DFT results

Within r²SCAN, hexagonal SrCoOSe [P6₃mc] (300 K) is found to have a median mean free path of heat-carrying phonons of 27 nm, a median phonon group velocity (heat-carrying modes) of 2.1 km s⁻¹ and a median lifetime of heat-carrying phonons of 12 ps. Within r²SCAN, monoclinic stannic pyrophosphate [P2₁/c] (300 K) is found to have a median mean free path of heat-carrying phonons of 7.6 nm, a median phonon group velocity (heat-carrying modes) of 2.6 km s⁻¹ and a median lifetime of heat-carrying phonons of 3.1 ps. Within r²SCAN, monoclinic Bi₂MgS₄ [C2/m] (300 K) is found to have a median mean free path of heat-carrying phonons of 14 nm, a median phonon group velocity (heat-carrying modes) of 1.7 km s⁻¹ and a median lifetime of heat-carrying phonons of 9.0 ps. Within r²SCAN+U, Ni2CoTeO6 [R3] (at 600 K) is found to have a median mean free path of heat-carrying phonons of 26 nm, a median phonon group velocity (heat-carrying modes) of 3.4 km s⁻¹ and a median lifetime of heat-carrying phonons of 6.5 ps. monoclinic K₃AcBi₂S₆ [C2/m] (300 K) was studied in r²SCAN+rVV10, where its median mean free path of heat-carrying phonons equals 18 nm, its median phonon group velocity (heat-carrying modes) equals 1.9 km s⁻¹ and its median lifetime of heat-carrying phonons equals 8.8 ps. m-Ni₄B₃ (300 K) was studied in r²SCAN, where its median mean free path of heat-carrying phonons equals 22 nm, its median phonon group velocity (heat-carrying modes) equals 3.2 km s⁻¹ and its median lifetime of heat-carrying phonons equals 6.1 ps. HP-KB3O5 [C2/c] (at 300 K) was studied in r²SCAN, where its median mean free path of heat-carrying phonons equals 3.6 nm, its median phonon group velocity (heat-carrying modes) equals 2.5 km s⁻¹ and its median lifetime of heat-carrying phonons equals 1.5 ps. Within r²SCAN+rVV10, tetragonal aluminium thiophosphate [P4̄2c] (600 K) is found to have a median mean free path of heat-carrying phonons of 6.3 nm, a median phonon group velocity (heat-carrying modes) of 3.9 km s⁻¹ and a median lifetime of heat-carrying phonons of 1.4 ps. V2O3F [Imma] (at 300 K) was studied in r²SCAN+U, where its median mean free path of heat-carrying phonons equals 35 nm, its median phonon group velocity (heat-carrying modes) equals 4.1 km s⁻¹ and its median lifetime of heat-carrying phonons equals 7.4 ps.